When Cu2CdSnTe2S2 (C2, monoclinic) is calculated with HSE, the cell volume V is 410.7 Å³ and the number of atoms in the cell is 16. We ran r2SCAN+D3(BJ) on In2S3 (Cmc21, orthorhombic) and found that its cell volume (20 atoms) is 476.1 Å³.